With r²SCAN+rVV10, we obtain for bcc Ta (100) on a chalcopyrite AgGaTe2 (101) substrate (remark: this method failed a lab check: work of separation) a work of separation of 2.67 J/m^2.